Calculated properties

Fe5Yb3O12 (Ia-3d) by r²SCAN+U -> mean Yb Bader volume 12.0 Å^3, mean Fe Bader volume 8.6 Å^3, mean O Bader volume 12.8 Å^3
ordered CaSe0.25Te0.75 (R3m) by TASK (remark: doubtful) -> directionally averaged hole effective mass (harmonic mean) 2.152 m_0